DFT results

Crystal; Space group; Theory; Cell volume per atom [Å³ per atom]
Pb3Se4Zn; P4/mmm, #123; MS-B86bl; 27.6